## palladium diarsenide (space group No. 15)
r2SCAN, of the electrons alone, at long wavelengths results
birefringence Δn: 0.974
refractive index: 4.758

## potassium strontium chloride K2SrCl4 (space group No. 122)
r2SCAN, of the electrons alone results
birefringence Δn: 0.009
refractive index: 1.635

## beryllium tin fluoride BeSn2F6 (space group No. 5)
r2SCAN, of the electrons alone results
birefringence Δn: 0.134
refractive index: 1.703

## defect chalcopyrite Al2HgS4
r2SCAN, of the electrons alone results
birefringence Δn: 0.083
refractive index: 2.307

## CdMgSi2As4 (space group No. 82)
r2SCAN, of the electrons alone, at long wavelengths results
birefringence Δn: 0.008
refractive index: 3.146

## cubic lithium bismuthide (space group No. 225)
HSE06, of the electrons alone, at long wavelengths results
birefringence Δn: 0.000
refractive index: 3.300

## SiB2O5 (space group No. 5)
r2SCAN, of the electrons alone, at long wavelengths results
birefringence Δn: 0.091
refractive index: 1.457

## Na3LiTi2O6 (space group C2/c)
HSE06, of the electrons alone, at long wavelengths results
birefringence Δn: 0.292
refractive index: 1.930

## Hg2W2TeSe3 (space group P3m1)
r2SCAN, of the electrons alone, at long wavelengths results
birefringence Δn: 1.193
refractive index: 3.791

## potassium trifluoroberyllate (space group No. 62)
r2SCAN, of the electrons alone, at long wavelengths results
birefringence Δn: 0.006
refractive index: 1.356

## sodium titanium tungsten oxide Na2TiWO6 (space group No. 146)
HSE06, of the electrons alone, at long wavelengths results
birefringence Δn: 0.099
refractive index: 2.141

## ScSF (space group No. 59)
r2SCAN, of the electrons alone results
birefringence Δn: 0.817
refractive index: 2.144